Calculated properties

With DFT (r2SCAN), we obtain for the Y-Ru compound Y5Ru2 in C2/c (remark: metallic, and in good metals electrons carry most of the heat) a carrier thermal conductivity at 300 K according to the Wiedemann–Franz law of 4.2 W/m·K, a B/G ratio of 2.31, a speed of longitudinal sound waves of 4.09 km/s, a transverse elastic wave velocity v_t of 2.14 km/s, a Debye sound velocity v_D of 2.39 km/s, a Debye temp. of 240 K and a minimum lattice thermal conductivity κ_min of 0.53 W/m·K.
With DFT (r2SCAN), we obtain for the Rh-Pt compound RhPt2 in P-3m1 (remark: metallic, and in good metals electrons carry most of the heat) a carrier thermal conductivity at 300 K according to the Wiedemann–Franz law of 64 W/m·K, a B/G ratio of 2.63, a speed of longitudinal sound waves of 4.50 km/s, a transverse elastic wave velocity v_t of 2.26 km/s, a Debye sound velocity v_D of 2.54 km/s, a Debye temp. of 307 K and a minimum lattice thermal conductivity κ_min of 0.83 W/m·K.
Calculations on PuBi in Fm-3m with r2SCAN+rVV10 (remark: metallic, and in good metals electrons carry most of the heat) yield an electronic contribution to the thermal conductivity (WF law, PBEsol, 300 K) of 14 W/m·K, a B/G ratio of 2.06, a speed of longitudinal sound waves of 2.76 km/s, a transverse elastic wave velocity v_t of 1.50 km/s, a Debye sound velocity v_D of 1.67 km/s, a Debye temp. of 154 K and a minimum lattice thermal conductivity κ_min of 0.31 W/m·K.
Calculations on rhodium copper germanide (Rh2CuGe) in Fm-3m with DFT (r2SCAN) (remark: metallic, and in good metals electrons carry most of the heat) yield a carrier thermal conductivity at 300 K according to the Wiedemann–Franz law of 140 W/m·K, a B/G ratio of 2.89, a speed of longitudinal sound waves of 5.51 km/s, a transverse elastic wave velocity v_t of 2.68 km/s, a Debye sound velocity v_D of 3.01 km/s, a Debye temp. of 381 K and a minimum lattice thermal conductivity κ_min of 1.1 W/m·K.
With DFT (r2SCAN), we obtain for ScZrRuRh in P4mm (remark: metallic, and in good metals electrons carry most of the heat) a carrier thermal conductivity at 300 K according to the Wiedemann–Franz law of 62 W/m·K, a B/G ratio of 2.35, a speed of longitudinal sound waves of 5.60 km/s, a transverse elastic wave velocity v_t of 2.92 km/s, a Debye sound velocity v_D of 3.26 km/s, a Debye temp. of 378 K and a minimum lattice thermal conductivity κ_min of 0.96 W/m·K.
Calculations on magnesium indium nitride (Mg6In2N) in Fm-3m with DFT (r2SCAN) (remark: metallic, and in good metals electrons carry most of the heat) yield a carrier thermal conductivity at 300 K according to the Wiedemann–Franz law of 49 W/m·K, a B/G ratio of 2.37, a speed of longitudinal sound waves of 4.80 km/s, a transverse elastic wave velocity v_t of 2.50 km/s, a Debye sound velocity v_D of 2.79 km/s, a Debye temp. of 311 K and a minimum lattice thermal conductivity κ_min of 0.76 W/m·K.
Calculations on ordered YTiGe0.5Si0.5 in P4mm with DFT (r2SCAN) (remark: metallic, and in good metals electrons carry most of the heat) yield a carrier thermal conductivity at 300 K according to the Wiedemann–Franz law of 11 W/m·K, a B/G ratio of 1.49, a speed of longitudinal sound waves of 5.94 km/s, a transverse elastic wave velocity v_t of 3.54 km/s, a Debye sound velocity v_D of 3.92 km/s, a Debye temp. of 423 K and a minimum lattice thermal conductivity κ_min of 0.95 W/m·K.
With DFT (r2SCAN), we obtain for the Ca-Mg-Pt-Al compound CaMgPt2Al in I-4m2 (remark: metallic, and in good metals electrons carry most of the heat) a carrier thermal conductivity at 300 K according to the Wiedemann–Franz law of 77 W/m·K, a B/G ratio of 3.34, a speed of longitudinal sound waves of 4.08 km/s, a transverse elastic wave velocity v_t of 1.89 km/s, a Debye sound velocity v_D of 2.12 km/s, a Debye temp. of 235 K and a minimum lattice thermal conductivity κ_min of 0.60 W/m·K.